DFT results

- Na6CSe in P-6m2: PBEsol volume of the conventional unit cell (8 atoms) 178.9 Å³
- hexagonal YZnGe in P6₃/mmc: rev-vdW-DF2 volume of the conventional unit cell 239.6 Å³, number of atoms in the cell 12, volume per atom 19.97 Å³
- Na2PbSnS4 in Pmn21: r2SCAN+rVV10 volume of the conventional unit cell 423.7 Å³, number of atoms in the cell 16
- monoclinic Ti₂SiO₆ in C2: rigid-ion Morse (force field) volume of the conventional unit cell (Z = 2) 298.6 Å³
- orthorhombic SrAg₆O₄ in Pnna: r²SCAN volume of the conventional unit cell 723.4 Å³, number of atoms in the cell 44
- 4H-SiC: CHGNet 0.3.0 (machine-learned potential) volume of the conventional unit cell (Z = 4) 83.99 Å³
- BaSi2As2 in P42mc: r2SCAN+rVV10 volume of the conventional unit cell 499.0 Å³, number of atoms in the cell 20
- trigonal Sc₆C in P3̄1m: HSE12s volume of the conventional unit cell 158.1 Å³, number of formula units Z 1, volume per atom 22.59 Å³
- glaserite K₃Na(SO₄)₂: r2SCAN+rVV10 volume of the conventional unit cell 206.2 Å³, number of atoms in the cell 14, volume per atom 14.73 Å³
- Ta2TiVC4 in P2/m: MACE-MPA-0 (machine-learned potential) volume of the conventional unit cell (Z = 1) 83.10 Å³
- NiAlMo2O8 in P1: r2SCAN+U volume of the conventional unit cell 246.2 Å³, number of formula units Z 2
- cubic TiIrCoRu in F4̄3m: PBEsol volume of the conventional unit cell 217.8 Å³, number of atoms in the cell 16
- monoclinic In₅GaAsPSb₄ in Cm: r²SCAN volume of the conventional unit cell 751.1 Å³, number of atoms in the cell 24
- orthorhombic La₂In₅Sn in Pbam: r²SCAN volume of the conventional unit cell 435.4 Å³, number of formula units Z 2
- monoclinic Ta₂Mo₂C₃ in C2/m: r²SCAN volume of the conventional unit cell (14 atoms) 166.9 Å³, volume per atom 11.92 Å³
- tetragonal FrNa₂AsO₄ in I4̄2m: LDA volume of the conventional unit cell (Z = 2) 262.1 Å³
- monoclinic WP₂: MACE-MPA-0 (machine-learned potential) volume of the conventional unit cell 178.7 Å³, number of atoms in the cell 12
- rhombohedral BiGaO₃ in R3c: r2SCANh volume of the conventional unit cell (hexagonal axes) 361.5 Å³, number of formula units Z 6
- tetragonal SrPbCo₄C₄ in I422: HSE06 volume of the conventional unit cell (20 atoms) 314.0 Å³, volume per atom 15.70 Å³
- MoAu4 in C2/m: PBEsol volume of the conventional unit cell (10 atoms) 166.6 Å³
- orthorhombic MoP₂ in Cmc2₁: r²SCAN volume of the conventional unit cell (12 atoms) 177.0 Å³, volume per atom 14.75 Å³
- orthorhombic HfMoSi₄C₆ in Pmm2: r²SCAN volume of the conventional unit cell 139.3 Å³, number of atoms in the cell 12
- K2TaNbSe6 in Cm: r²SCAN volume of the conventional unit cell 568.0 Å³, number of atoms in the cell 20
- ZrAl2Si2 in P-3m1: PET-MAD-S 1.6 (machine-learned potential) volume of the conventional unit cell (5 atoms) 90.75 Å³
- BiMgO3 in R3: r²SCAN volume of the conventional unit cell (hexagonal axes, Z = 6) 377.4 Å³
- rhombohedral Ag₃ReO₅ in R3̄: r²SCAN volume of the conventional unit cell (hexagonal axes, 54 atoms) 916.9 Å³, volume per atom 16.98 Å³
- cubic NbZn₂ in Fd3̄m: r2SCAN+SOC volume of the conventional unit cell (Z = 8) 353.3 Å³
- rhombohedral LuBiO₂ in R3̄m: PBEsol volume of the conventional unit cell (hexagonal axes) 208.0 Å³, number of atoms in the cell 12
- orthorhombic Li₂Ca₂PAs in Pmm2: PET-OMAD-S (machine-learned potential) volume of the conventional unit cell 120.1 Å³, number of formula units Z 1
- hexagonal AlS in P6₃/mmc: r2SCAN+D3(BJ) volume of the conventional unit cell (8 atoms) 173.8 Å³
- rhombohedral Sc₄S in R3̄m: HSEsol volume of the conventional unit cell (hexagonal axes) 332.1 Å³, number of atoms in the cell 15
- rhombohedral Al₅PSb₄ in R3m: r²SCAN volume of the conventional unit cell (hexagonal axes) 827.1 Å³, number of formula units Z 3